Simulation summary

CsCl-type YPd by r2SCAN meta-GGA → volume of the conventional unit cell 42.80 Å³, number of formula units Z 1, volume per atom 21.40 Å³
Sn7Si (P-4m2, #115) by GFN1-xTB (tight binding) → volume of the conventional unit cell (8 atoms) 260.0 Å³
AgCu (P4/nmm, #129) by optB86b-vdW → volume of the conventional unit cell (4 atoms) 57.72 Å³, volume per atom 14.43 Å³
Rb4TaNb3N8 (P-4) by r2SCAN meta-GGA → volume of the conventional unit cell (16 atoms) 313.8 Å³